DFT results

[DFT (r2SCAN)] CaVO3 in C2/m, (11-1) surface, ending in CaO over O: work function Φ = 2.90 eV
[DFT (r2SCAN)] FeCoP in P-62m, (10-10) surface: work function Φ = 4.54 eV
[DFT (r2SCAN)] BaNiSn2Ge in I4mm, #107, (1 0 1) slab, terminated by a half-occupied layer of Ba over Sn and Ge: work function Φ = 2.64 eV
[DFT (r2SCAN)] ScPtSn in P-62c, #190, (11-22) slab, terminated by Pt over Sn: work function Φ = 4.41 eV
[r2SCAN+rVV10] Pa3Au4Zn2 in C2/m, #12, (0 0 1) slab: work function Φ = 3.77 eV
[DFT (r2SCAN)] Mn3Co4Al in I4/mmm, (001) surface, ending in 2 Co over 2 Mn: work function Φ = 4.21 eV
[DFT (r2SCAN)] Hf3MnN in Cmcm, #63, (1 1 0) slab, 12.4 Å film (remark: doubtful): work function Φ = 3.33 eV
[DFT (r2SCAN)] Ca3RhC4 in C2/m, (310) surface: work function Φ = 2.43 eV